Simulation summary

Formula & Symmetry & Case & Method & Remark & Result \\
\hline
B2O2S & I41/amd & - & r2SCAN+rVV10 & - & density 1.47 g cm⁻³; energy relative to the most stable decomposition products 130 meV per atom; atomisation energy per atom 6.03 eV atom⁻¹ \\
YFe$_{4}$Al$_{8}$ & I4/mmm & - & r2SCAN & - & main component V$_{zz}$ of the EFG tensor at Y 4.04 ×10²¹ V/m²; quadrupole asymmetry parameter for yttrium 0.00; main component V$_{zz}$ of the EFG tensor at Fe -2.23 ×10²¹ V/m²; quadrupole asymmetry parameter for iron 0.18 \\
CrTa2Se6 & C2/m & (40-1) surface, ending in Se over Ta & r2SCAN+rVV10 & - & shift of the outer Se atoms toward the vacuum, relative to the slab midplane -0.07 angstrom \\
SiGe & P2$_{1}$ & - & Tersoff (force field) & - & mean atomic volume 20 A^3/atom \\
cubic ZrN(100)/orthorhombic Te$_{2}$SO$_{7}$(010) stack & - & - & r2SCAN+rVV10 & - & shortest nearest-neighbour distance across the interface 2.14 angstrom; dipole-induced potential shift at the interface -4.10 eV \\
HfWTiN$_{3}$ & P-3m1 & - & MS-PBEl & - & mean atomic volume 10 A^3/atom \\
ScOBr & Pmmn & ultrathin sheet, 3 layers thick & HSE06+D3(BJ) & - & calculated minimum vertical band gap 4.915 eV; reciprocal of the direction-averaged inverse hole effective mass 1.050 m₀ \\
Mn$_{7}$SbO$_{8}$(AsO$_{4}$) & Imma & - & HSE06 & - & magnitude of the largest Mn magnetic moment within atomic spheres 4.23 μB \\
ZnFe$_{5}$O$_{8}$ & I-4m2 & - & r2SCAN+U & - & E_above_hull 8 meV per atom; density 5.16 g cm⁻³ \\
amorphous Hf73Lu27 oxide & - & - & r2SCAN+rVV10 & a learned potential made the glass & density 9.27 g cm⁻³ \\
CoCuBe2 & P4/mmm & interstitial H & r2SCAN & in a cell of 16 atoms & binding energy of a single interstitial H atom -0.42 eV; ΔV on adding one H atom 4.1 Å³ \\
Ba$_{3}$LaMg$_{4}$ & P4/mmm & - & r2SCAN & - & modulus of elasticity in shear 12.9 GPa; Young's modulus 31.7 GPa; Poisson's ratio 0.23; density 3.44 g cm⁻³; modulus of hydrostatic compression 19.5 GPa \\
Sr$_{2}$Ni$_{3}$CuSi$_{2}$ & P3m1 & - & r2SCAN & - & nearest-neighbour Ni–Si distance 2.34 angstrom; nearest-neighbour Cu–Si distance 2.38 angstrom; nearest-neighbour Sr–Ni distance 2.92 angstrom \\
Mg$_{3}$Y$_{6}$Cu$_{2}$Ni & Cmmm & -0.5% (010) biaxial strain & optB88-vdW & - & N(E) within ~0.4 eV of E$_{F}$ 0.859 states/eV per atom \\
Ti3Ir4In & P4/mmm & - & r2SCAN & - & modulus of elasticity in shear 99.7 GPa; Young's modulus 262 GPa; Poisson's ratio 0.31; density 13.9 g cm⁻³; modulus of hydrostatic compression 234 GPa; universal anisotropic index 0.47 \\
Ba$_{2}$IrCuAl$_{4}$ & Amm2 & +1.2% (100) biaxial strain & r2SCAN & - & N(E) within ~0.2 eV of E$_{F}$ 0.511 states/eV per atom; strain energy E$_{s}$ 2.315 meV per atom; half-trace of the in-plane stress tensor (compression negative) 1.313 GPa \\
La$_{3}$Cd$_{2}$Sb$_{3}$O$_{14}$ & R-3m & - & r2SCAN & - & main component V$_{zz}$ of the EFG tensor at La 12.1 ×10²¹ V/m²; quadrupole asymmetry parameter for lanthanum 0.90; absolute value of the nuclear quadrupole coupling constant of lanthanum 60.5 MHz; highest nuclear quadrupole resonance frequency of lanthanum 11.8 MHz; main component V$_{zz}$ of the EFG tensor at Sb -15.0 ×10²¹ V/m²; quadrupole asymmetry parameter for antimony 0.04 \\
amorphous Al0.9B0.1O1.5 on 4H-SiC & - & - & r2SCAN with hybrid band edges & a learned potential made the glass; this method failed a lab check: barrier for electrons & conduction band discontinuity (barrier for electrons) 1.198 eV \\
Ag$_{5}$BiSe$_{5}$ & C2/m & - & r2SCAN & - & reflectivity for light of wavelength 450 nm 39 %; reflectivity for light of wavelength 550 nm 39 %; reflectivity for light of wavelength 633 nm 35 %; reflectivity for light of wavelength 650 nm 34 % \\
Sr$_{2}$CuO$_{2}$Se & P4/mmm & - & HSE06 & - & calculated energy band gap 1.9 eV \\
AgAsTeO$_{6}$ & P-31c & arsenic-site silicon, equilibrated with the crystal's decomposition phases & r2SCAN with HSE06 band edges & further charges may be stable & energy of defect formation with the Fermi level at the gap centre 1.24 eV \\
cubic Cr$_{3}$B$_{7}$O$_{13}$Br boracite & - & - & r2SCAN+U and HSE06 & - & highest polar LO phonon frequency 1250 1/cm \\
Ti$_{4}$Al$_{2}$CO & Pmma & - & r2SCAN & - & magnetic moment per atom 0.0 μB/atom \\
chalcopyrite CuInTe$_{2}$(001)/zinc-blende ZnTe(100) stack, lattice match 2 & - & - & r2SCAN+rVV10 & - & smallest atom-to-atom distance between the two slabs 2.56 angstrom \\
NbWS$_{5}$ & P2$_{1}$/m & - & r2SCAN+rVV10 & - & magnetic moment per atom 0.0 μB/atom \\
La$_{6}$Ge$_{2}$RuS$_{14}$ & P3 & - & r2SCAN & - & elastic modulus c$_{11}$ 111 GPa; elastic modulus c$_{12}$ 38.9 GPa; elastic modulus c$_{13}$ 43.8 GPa; elastic modulus c$_{33}$ 88.4 GPa; elastic modulus c$_{44}$ 35.5 GPa; elastic modulus c$_{14}$ -0.5 GPa \\
pyrochlore Bi$_{2}$Ru$_{2}$O$_{7}$(100)/HfO$_{2}$(010) [Pbca] stack & - & - & r2SCAN+rVV10 & - & shortest nearest-neighbour distance across the interface 2.03 angstrom \\
cubic BaTe(100)/tetragonal Sr$_{4}$P$_{2}$O(001) heterojunction, lattice match 2 & - & - & r2SCAN+rVV10 with HSE06 band edges & - & valence band offset (BaTe relative to Sr$_{4}$P$_{2}$O) -0.655 eV; conduction band offset (BaTe relative to Sr$_{4}$P$_{2}$O) -0.517 eV \\
Fe$_{2}$ICl$_{6}$ & C2/c & - & r2SCAN+U+rVV10 & - & quadrupole asymmetry parameter for iron 1; main component V$_{zz}$ of the EFG tensor at I 117 ×10²¹ V/m²; quadrupole asymmetry parameter for iodine 0.35; absolute value of the nuclear quadrupole coupling constant of iodine 1948 MHz; highest nuclear quadrupole resonance frequency of iodine 571 MHz \\
Tb$_{2}$Ti$_{2}$O$_{5}$S$_{2}$ & I4/mmm & vacant sulfur site & r2SCAN with HSE06 band edges & further charges may be stable; 4f levels left out & (2+/+) double donor level above the valence band 1.85 eV; (2+/+) double donor level below the conduction band 0.04 eV; (+/0) donor level below the conduction band 0.01 eV \\
K$_{2}$Mn(SeO$_{3}$)$_{2}$ & R-3m & - & r2SCAN+U & - & E_above_hull 0.0 meV per atom; density 3.78 g cm⁻³ \\
Mg$_{4}$ZnO$_{5}$ & C2/m & - & r2SCAN & - & electron Fröhlich parameter α$_{e}$ 1.70; electron polaron binding energy E$_{p}$ 142 meV; effective mass of the electron polaron 0.49 m₀; Fröhlich coupling constant α for holes 3.90; h⁺ polaron binding energy 338 meV; average energy of the polar longitudinal-optic modes 82 meV \\